Computed values

formula; space group; functional; remark; result
Fe3AlSi2; P6/mmm; DFT (LDA); -; "conventional cell volume 76.04 Å³; number of formula units Z 1; volume per atom 12.67 Å³"
trigonal ordered SnS0.5Se1.5; P3m1; r2SCAN+D3(BJ); -; "volume of the conventional unit cell 146.3 Å³; number of atoms in the cell 6"
hexagonal KYbSe2; P63/mmc; DFT-r2SCAN; -; "unit cell volume 224.2 Å³; number of formula units Z 2"
CrHfTiO7; P-1; r2SCAN+rVV10; -; "conventional cell volume 263.4 Å³; number of formula units Z 2"
monoclinic ordered Ge0.375Sn0.375Si0.25; Cm; GFN1-xTB (tight binding); -; "conventional cell volume 422.2 Å³; number of atoms in the cell 16"
tetragonal K2HgO2; I4/mmm; PET-OMat-S (machine-learned potential); -; "unit cell volume 226.3 Å³; number of atoms in the cell 10"
monoclinic SrLaMnSbO6; P21; DFT-r2SCAN; -; "cell volume V 264.0 Å³; number of atoms in the cell 20"
trigonal La3P2S; P-3m1; DFT-r2SCAN; -; "volume of the unit cell 163.0 Å³; number of atoms in the cell 6; volume per atom 27.17 Å³"
Ba2LuSbO6; Fm-3m; DFT-r2SCAN; -; "cell volume 585.2 Å³; number of atoms in the cell 40"
triclinic CsGaSO3Cl3F; P1; r2SCAN+rVV10; -; "unit cell volume 235.7 Å³; number of formula units Z 1"
monoclinic ordered GaP0.375As0.625; P2; GFN1-xTB (tight binding); -; cell volume V (16 atoms) 374.3 Å³
orthorhombic PbO; Cmce; r2SCAN+rVV10; -; unit cell volume (Z = 8) 299.0 Å³
rhombohedral Ga2AlB2N5; R3m; r2SCAN0+SOC; -; "unit cell volume (hexagonal axes) 264.9 Å³; number of atoms in the cell 30"
trigonal NaLiReI6; P312; rVV10; not the ground state; "cell volume V (Z = 1) 313.8 Å³; volume per atom 34.87 Å³"
ordered Hf0.5Zr0.5O2; Pm; HSEsol; -; "cell volume 65.90 Å³; number of atoms in the cell 6"
tetragonal AgMg2GaS4; I-42m; r2SCAN+rVV10; -; cell volume V (16 atoms) 349.3 Å³
tetragonal LiNaO; P4/nmm; TPSS; -; "cell volume V 75.79 Å³; number of formula units Z 2; volume per atom 12.63 Å³"
tetragonal Cu2TaS4; P-42m; r2SCAN+rVV10; -; "unit cell volume 149.2 Å³; number of atoms in the cell 7"
Sc6MgIr5; Immm; DFT-r2SCAN; -; "unit cell volume 410.6 Å³; number of atoms in the cell 24"
tetragonal TiCu3Ga4; P4/mmm; SevenNet-l3i5 (machine-learned potential); -; "unit cell volume 115.7 Å³; number of formula units Z 1"
triclinic C14H8F16I2N2; P-1; r2SCAN+rVV10; -; conventional cell volume (Z = 1) 509.0 Å³
TaW2Ge; P4/nmm; DFT-PBEsol; -; "cell volume V (8 atoms) 127.4 Å³; volume per atom 15.93 Å³"
cubic Nd3Ni3Sb4; I-43d; DFT-r2SCAN; -; "unit cell volume 894.4 Å³; number of atoms in the cell 40"
tetragonal Ag2ZnSiTe4; I-42m; DFT-r2SCAN; -; cell volume (16 atoms) 479.4 Å³